[DFT (r2SCAN)] CoNi6Zr2 (C2/m, monoclinic): absolute value of eQV_zz/h at the cobalt nucleus = 5.23 MHz, highest ν_NQR(Co) = 1.11 MHz
[DFT (r2SCAN)] SmAuSn (P63mc): Sm RMS displacement per axis at 298 K = 0.084 Å, Au RMS displacement per axis at 298 K = 0.101 Å, Sn RMS displacement per axis at 298 K = 0.082 Å
[r2SCAN+rVV10] Cr2AlC (0001) on a rhombohedral InSe (0001) substrate, coincidence cell 2: d_min (film–substrate) = 2.37 Å, interface dipole = -0.557 eV
[DFT (r2SCAN)] rhombohedral Co17Y2: principal EFG component V_zz at the Y site = 3.87 ×10²¹ V/m², electric field gradient asymmetry η at the yttrium nucleus = 0.00
[DFT (r2SCAN)] CoNiSi4 (P4/mmm, tetragonal), Sr as a dilute alloying solute (remark: it replaces Si; with a chemical potential of -0.32 eV for the replaced atom): impurity solution energy relative to its pure element = 4.54 eV
[r2SCAN+rVV10] Ga4La2Sc3 (P21/c, monoclinic): magnetic moment per atom = 0.00 μB per atom
[hybrid DFT (HSE06)] CdNi4Sc (F-43m, cubic), uniaxially strained by +2% along [001], zero transverse strain: density of states within about 0.2 eV of the Fermi energy = 0.455 states/eV per atom, energy relative to the unstrained structure = 3.388 meV/atom, axial stress under uniaxial loading (tensile positive) = 4.007 GPa
[r2SCAN + spin-orbit coupling] Cu2CdSnSe3S (Cm), electrons (remark: The undoped crystal's own electrons and holes change the coefficient by 10 μV/K or more up to 10¹⁸ per cm³ at 300 K, up to 10¹⁹ at 600 K and up to 10¹⁹ at 900 K, and the second set's often at heavier doping and lower temperature too. Those values hang on the gap, and on giving electrons and holes the same relaxation time. r2SCAN usually makes a gap too narrow. HSE06 gives these bands a gap of 0.71 eV): Seebeck coefficient at 300 K and a carrier concentration of 1e+18 cm⁻³ = -109 uV/K, Seebeck coefficient at 300 K and a carrier concentration of 1e+19 cm⁻³ = -56 uV/K
[DFT (r2SCAN)] Cr3Mo5 (Cmmm, orthorhombic): calculated bandgap energy = 0.00 eV
[r2SCAN+U] Ag4Co3IrO8 (R-3m, rhombohedral): formation energy from the elements = -0.84 eV/atom
[r2SCAN+rVV10] Pm-3m MgAg(100) on I-42d SiO2(100): d_min (film–substrate) = 1.95 Å
[DFT (r2SCAN)] MgNi2O3 (I4/mmm, tetragonal): formation energy from the elements = -1.78 eV/atom
[r2SCAN+rVV10] BaPdAgSb2 (P4/nmm) (remark: metallic, and in good metals electrons carry most of the heat): Pugh's ratio B/G = 2.39, longitudinal sound velocity v_L = 3.77 km s⁻¹, transverse elastic wave velocity v_t = 1.95 km s⁻¹, Debye-averaged speed of sound = 2.19 km s⁻¹, Θ_D = 222 K, minimum lattice thermal conductivity = 0.50 W m-1 K-1
[DFT (r2SCAN)] Heusler FeCo2Ge (Fm-3m), Ga substituting for Co, 1 in 16: lattice parameter a = 5.742 Å, avg. dopant–NN distance (8 neighbors) = 2.557 Å, volume change per atom = 2.053 %
[rVV10] Al2GaN4Sc (Cm, monoclinic): m_h* (harmonic average over directions) = 0.674 mₑ
[r2SCAN+rVV10] TlBiTe2 (10-14) on a Si (110) substrate: interfacial work of separation = 1.22 J m⁻², d_min (film–substrate) = 2.54 Å, interface dipole = -0.843 eV
[r2SCAN+rVV10] RuTe3Y4 (Cmmm, orthorhombic): yttrium 4d occupation number per atom = 2.0, yttrium 4d band centre (filled states only, Fermi level at zero) = -2.78 eV, ruthenium 4d occupation number per atom = 7.6, ruthenium 4d band centre (filled states only, Fermi level at zero) = -1.92 eV, tellurium 5s occupation number per atom = 1.7, tellurium 5s band centre (filled states only, Fermi level at zero) = -12.20 eV
[DFT (r2SCAN)] Ru9Sb8Zn7 (Fm-3m, cubic): average QTAIM atomic volume of Ru = 17.4 Å^3, average QTAIM atomic volume of Zn = 12.6 Å^3, average QTAIM atomic volume of Sb = 22.1 Å^3
[DFT (r2SCAN)] AgCsO8Tc2 (C2/m, monoclinic): E_g (r2SCAN, no SOC) = 2.25 eV
[PBE+D3] H4Mg10O18Si3 (Pnn2, orthorhombic): isotropic shear modulus = 93.5 GPa, aggregate Young's modulus = 231 GPa, Poisson's ratio of a randomly oriented polycrystal = 0.234, elastic constant C11 = 268 GPa, elastic constant C12 = 67.5 GPa, elastic constant C13 = 90.7 GPa [measured: H4Mg10O18Si3 (superhydrous B, Pnnm): shear modulus = 96.99 GPa (Hill average of single-crystal elastic constants), Poisson's ratio = 0.24 (Hill average of single-crystal elastic constants)]
[DD-RSH-CAM] Mg3(BO3)2 (Pnnm), Cl on O's site, site 8h at 0.2 0.7 0.36: transition level (+/-) above E_v = 6.80 eV, transition level (+/-) below E_c = 2.90 eV
[DFT (r2SCAN)] AlSiSr2 (Amm2, orthorhombic): single-crystal elastic constant C44 = 26.6 GPa, single-crystal elastic constant C55 = 27.7 GPa, single-crystal elastic constant C66 = 37.6 GPa
[hybrid DFT (HSE06)] Gd2O7Si2 (C2/m, monoclinic): calculated bandgap energy = 6.30 eV
[r2SCAN+rVV10] Bi2S5Sn2 (P-3m1, trigonal): bismuth 6s occupation number per atom = 2.0, occupied Bi 6s band centre relative to the VBM = -10.68 eV, bismuth 6p occupation number per atom = 2.2, tin 5s occupation number per atom = 1.9, occupied Sn 5s band centre relative to the VBM = -5.63 eV, tin 5p occupation number per atom = 1.6